Calculated properties

Crystal, Symmetry, Method, Remark, Result
PuBO3, "R-3c, #167", r²SCAN, the magnetic order is undecided, magnetic moment 5.0 μB per formula unit
Co3Mn, "P4/mmm, #123", r²SCAN, -, magnetic moment 9.18 μB/formula unit
CoIrTi4, "P4/mmm, #123", r2SCAN+rVV10, other calculations of this phase find no net moment, magnetic moment per formula unit 0.52 μB
CdP2, "C2221, #20", HSEsol, -, total spin moment per formula unit 0.00 μB
CrWO4, "Immm, #71", PBEsol+SOC, -, magnetic moment 0.00 μB/formula unit
LiNaS, "P4/nmm, #129", GGA-PBE, -, magnetic moment 0.00 μB/formula unit
La2Fe2I, P63/mmc, r2SCAN+rVV10, -, total magnetization 0.00 μB per formula unit
Mo2LiH3, "P-3m1, #164", r²SCAN, -, magnetic moment 0.00 μB/formula unit
Ta3Sn5O12F, "P63/m, #176", r²SCAN, -, magnetic moment 0.00 μB per formula unit
Cd2ZnBe7Te10, P1, r2SCAN+rVV10, -, total magnetic moment 0.00 μB per formula unit
GaInSb4, "C2/m, #12", r2SCAN+rVV10, -, magnetic moment per formula unit 0.00 μB
Mn2Rh3Sb, P-3m1, LDA, -, total spin moment per formula unit 9.21 μB
TeSe2, "P2/c, #13", r²SCAN, -, magnetic moment 0.00 μB per formula unit
Bi4Li2Na2K, "P4/mmm, #123", r2SCAN+rVV10, -, total spin moment 0.00 μB/formula unit
orthorhombic NiLi2O2, -, r2SCAN+U, -, magnetic moment per formula unit 0.00 μB
CaGeV2O8, "C2/c, #15", r²SCAN, -, total magnetization 0.00 μB per formula unit
Co2CdO3, "C2/m, #12", GGA-PBE, -, total magnetic moment 0.00 μB/formula unit
CoRh5, "P-3m1, #164", HSE, -, total magnetic moment 3.41 μB/formula unit
Ag4CaSr3, "Pm, #6", r²SCAN, -, magnetic moment 0.00 μB per formula unit
TiCO3, "Cmmm, #65", r2SCAN+U+rVV10, -, total spin moment 0.00 μB per formula unit
TiNiPr2O6, "Fm-3m, #225", PBEsol+U, another spin order may be lower, net moment 6.0 μB/formula unit
Ir2AcBa3O9, "P63/mmc, #194", r²SCAN, -, magnetic moment 1.00 μB per formula unit
Nb2Fe5O12, "P1, #1", r2SCAN+U, the magnetic order is undecided, net magnetic moment 0.00 μB per formula unit
Cu4Pd, "P42/m, #84", r²SCAN, -, total magnetic moment per formula unit 0.00 μB